{"compound": "SrErIr4", "space_group": "No. 216", "method": "DFT (r2SCAN)", "unit-cell volume [Å³]": 438.4, "number of formula units Z": 4}
{"compound": "Cs3AgSn4", "space_group": "No. 59", "method": "DFT (r2SCAN)", "unit-cell volume [Å³]": 709.1, "number of atoms in the cell": 16}
{"compound": "Mg3MnRh3", "space_group": "No. 166", "method": "DFT (r2SCAN)", "unit-cell volume (hexagonal axes) [Å³]": 344.2, "number of atoms in the cell": 21}
{"compound": "Ni2Pt5Zn", "space_group": "Pbam", "method": "DFT (r2SCAN)", "unit-cell volume [Å³]": 224.0, "number of formula units Z": 2}
{"compound": "B2NAs", "space_group": "No. 156", "method": "DFT (r2SCAN)", "unit-cell volume [Å³]": 39.14, "number of atoms in the cell": 4, "volume per atom [Å³]": 9.786}
{"compound": "CaZn3O4", "space_group": "Pm", "method": "rigid-ion Morse (force field)", "unit-cell volume (Z = 1) [Å³]": 104.8, "volume per atom [Å³]": 13.09}
{"compound": "Ca2N", "space_group": "No. 166", "method": "rev-vdW-DF2", "unit-cell volume (hexagonal axes, 9 atoms) [Å³]": 210.6}
{"compound": "Mg3IrPd2", "space_group": "Cmmm", "method": "DFT (r2SCAN)", "unit-cell volume (Z = 2) [Å³]": 183.1, "volume per atom [Å³]": 15.26}